{"formula": "Al2B", "sg": "P-3m1", "xc": "rVV10", "frequency of the lowest Γ-point optical mode (negative values denote imaginary frequencies) [cm^-1]": 254.1}
{"formula": "Cu3TlO2", "sg": "P2", "xc": "r²SCAN", "frequency of the lowest Γ-point optical mode (negative values denote imaginary frequencies) [cm^-1]": 21.99}
{"formula": "Mg2Zn3SSe4", "sg": "R3m", "xc": "PET-OMat-S (machine-learned potential)", "frequency of the lowest Γ-point optical mode (negative values denote imaginary frequencies) [cm^-1]": 35.89}
{"formula": "chalcopyrite CGSe", "sg": "I-42d", "case": "biaxially strained by +1% in the (100) plane", "xc": "PBEsol", "frequency of the lowest Γ-point optical mode (negative values denote imaginary frequencies) [cm^-1]": 64.38}